Simulation summary

CoGa₃Li₃O₈ (space group R3̄m, rhombohedral)
functional: r2SCAN+U
unit-cell volume (hexagonal axes, Z = 3): 415.4 Å³

LiO₄TiV (space group P4₃, tetragonal)
functional: r2SCAN+U
unit-cell volume (Z = 4): 292.6 Å³

tiemannite (HgSe)
functional: GGA-PBEsol
unit-cell volume: 232.1 Å³
number of formula units Z: 4
volume per atom: 29.02 Å³

C₂Re₂V (space group P6₃/mmc, hexagonal)
functional: r²SCAN
unit-cell volume: 105.9 Å³
number of atoms in the cell: 10

V9O17 (space group P-1)
functional: r2SCAN+U
unit-cell volume: 521.6 Å³
number of atoms in the cell: 52
volume per atom: 10.03 Å³

CMoN₄Zr₄ (space group Imm2, orthorhombic)
functional: GGA-PBEsol
unit-cell volume: 231.3 Å³
number of formula units Z: 2
volume per atom: 11.57 Å³

HfN₆Ti₅ (space group C2/m, monoclinic)
functional: MACE-MPA-0 (machine-learned potential)
unit-cell volume: 239.5 Å³
number of formula units Z: 2
volume per atom: 9.981 Å³

Hf₂InKO₆ (space group P4/mmm, tetragonal)
functional: r²SCAN
unit-cell volume (Z = 1): 133.8 Å³